First-principles data

Formula, Symmetry, Method, Remark, Result
P63/mmc Cd(0001) on I4/mmm Ba4As2O(101), -, r²SCAN+rVV10 with HSE06 band edges, this method failed a lab check: a barrier's change between two metals on one substrate, φBn 0.409 eV; φBp 0.724 eV
GaN(110) (F-43m)/K2O(110) (Fm-3m) stack, -, r²SCAN+rVV10 with HSE06 band edges, -, valence band offset (GaN relative to K2O) 0.78 eV; conduction band offset (GaN relative to K2O) 0.57 eV
Fe4Ga4SiGe, "C2/m, #12", r2SCAN, not the ground state; doubtful: the reference from which the result counts may be unsound, enthalpy of mixing ΔH_mix from the P-3m1 end members Fe2Ga2Ge and Fe2Ga2Si -47.36 meV/atom
Ti2PdAu, "P4/mmm, #123", r2SCAN, -, σ_abs/V for a small spherical nanoparticle in water at λ = 400–700 nm 18 μm²/μm³; σ_abs/V for a small spherical nanoparticle in water at λ = 700–1350 nm 6.0 μm²/μm³